## cubic SnMg2, at 300 K
DFT-r2SCAN results
lattice thermal conductivity: 8.1 W/mK
lattice thermal conductivity without isotope scattering: 8.6 W/mK
lattice contribution to the thermal conductivity with 100 nm grains: 5.2 W/mK
thermal diffusivity of the lattice: 5.4 mm²/s
CV/V: 1.52 MJ/(m³ K)
Cv-weighted anharmonic phonon linewidth as % of frequency: 1.2
lab value: thermal conductivity = 9.2 W/(m K) (antifluorite, 300 K)

## tetragonal AlInAs2(100) [zincblende (110)] on top of TiO2(110) (P4_2/mnm)
r2SCAN+rVV10 results
ideal work of separation: 0.70 J m⁻²
closest atomic contact across the interface: 1.79 Å
interfacial dipole shift: -0.33 eV

## K4PtHf4O12 (space group P-3m1)
DFT-r2SCAN results
modulus of rigidity (G): 70 GPa
Young's modulus: 182 GPa

## MoRb2O2S2 (space group C2/c, monoclinic)
r2SCAN+rVV10 results
E_above_hull: 0.0 meV atom⁻¹
cohesive energy per atom: 4.52 eV atom⁻¹
mass density: 3.51 g/cm³

## (110)-oriented SrAsH surface (space group P2_1/m, monoclinic), 15.8 Å film
BEEF-vdW results
CBM depth below vacuum: 3.0 eV

## Sr5Sb3O (space group I4/mcm, tetragonal)
r2SCAN+rVV10 results
mean Bader charge on strontium atoms: 1.41 e
mean Bader charge on antimony atoms: -1.84 e
mean Bader charge on oxygen atoms: -1.52 e

## Hg0.486Mg0.514Te (space group F-43m), random alloy
r2SCAN+rVV10 results
mean atomic volume: 34 Å^3/atom

## Hf3ZrSn2 (space group P-4m2), -1% biaxial strain in the (001) plane
DFT-PBEsol results
remark: without LO-TO splitting
highest optical phonon frequency at Γ: 235 cm⁻¹

## NaEu3S4O16 (space group Pm, monoclinic)
DFT-r2SCAN results
Eu 5d contribution to N(EF) in states per eV per Eu atom: 0.013
Eu 4f contribution to N(EF) in states per eV per Eu atom: 4.97
S 3p contribution to N(EF) in states per eV per S atom: 0.003
O 2p contribution to N(EF) in states per eV per O atom: 0.010

## C10H14O4Pt (space group P-1, triclinic), +1% biaxial strain in the (001) plane
optB88-vdW results
CBM effective mass: 2.94 m₀

## GaNa2CsF6 (space group R3, rhombohedral)
DFT-r2SCAN results
hole effective mass mh* in the (001) plane: 16 m₀
effective hole mass along the crystallographic c axis: 10 m₀

## (100)-oriented L12 AlCu3 surface (space group Pm-3m, cubic), CuAl termination above 2 Cu
DFT-r2SCAN results
E_vac − EF: 4.5 eV